Crystal  Symmetry  Case  Method  Remark  Surface energy [J/m²]
quadruple perovskite YCu3V4O12 (2 1 1)  -  -  r2SCAN  -  1.12
ThMn2Si2 (1 1 4)  I4/mmm  -  r2SCAN  -  1.65
InP3O9  Cc  (20-1) surface  r2SCAN  may be polar  1.19
SrLaZn2Si2 (11-20)  P-3m1  6.3 Å film  PBEsol  -  1.27